compound	case	method	lattice thermal conductivity κL of an individual 100 nm crystallite along the a axis [W m-1 K-1]	phonon thermal conductivity in the b direction inside one 100 nm grain [W m-1 K-1]	lattice thermal conductivity κL of an individual 100 nm crystallite along the c axis [W m-1 K-1]
glaserite-type FeNa₃O₈P₂	at 300 kelvin	r²SCAN+U	1.9	1.8	1.5